Computed values

CuTa₂S₄ (No. 156) / r2SCAN+rVV10 / monolayer thickness t (top to bottom atomic plane) 9.63 angstrom / monolayer strain on release from the crystal 0.0 % / centre-to-centre layer separation in the crystal 12.68 angstrom / shortest distance between atoms in adjacent layers 3.61 angstrom